First-principles data

[hybrid DFT (HSE06)] ZnSeF (C2, monoclinic): unit-cell volume (12 atoms) = 273.9 Å³
[rev-vdW-DF2] BiSb3S2Se2Te2 (Pm, monoclinic): unit cell volume (10 atoms) = 290.6 Å³
[DFT (r2SCAN)] Pb3TeO4I2 (Amm2, orthorhombic): cell volume = 455.0 Å³, number of atoms in the cell = 20
[GAM] Pt3Mg4 (R-3m, rhombohedral): unit cell volume (hexagonal axes, Z = 3) = 387.9 Å³, volume per atom = 18.47 Å³
[DFT (LDA)] ZnPbSiS4 (R3m, rhombohedral): volume of the unit cell (hexagonal axes, Z = 3) = 451.4 Å³
[DFT (r2SCAN)] Zn2MgO3 (I-4m2, tetragonal): volume of the unit cell = 142.0 Å³, number of atoms in the cell = 12
[MACE-MPA-0 (machine-learned potential)] Mo3Ta3Si8 (Amm2, orthorhombic): volume of the conventional unit cell = 403.3 Å³, number of formula units Z = 2, volume per atom = 14.40 Å³
[revTPSS] ordered Cd0.8Zn0.2Se (I-4m2, tetragonal): volume of the unit cell = 552.5 Å³, number of atoms in the cell = 20, volume per atom = 27.62 Å³
[DFT (r2SCAN)] MnZr2Si2 (C2/m, monoclinic): unit-cell volume (20 atoms) = 336.4 Å³, volume per atom = 16.82 Å³
[hybrid DFT (HSE06)] ZnHg3SnS5 (R3m, rhombohedral): unit cell volume (hexagonal axes) = 781.8 Å³, number of formula units Z = 3, volume per atom = 26.06 Å³
[N12] ZnAg3CuHf (R3m, rhombohedral): volume of the unit cell (hexagonal axes, 18 atoms) = 302.1 Å³
[DFT (r2SCAN)] IrCaNa (F-43m, cubic): volume of the conventional unit cell (12 atoms) = 298.3 Å³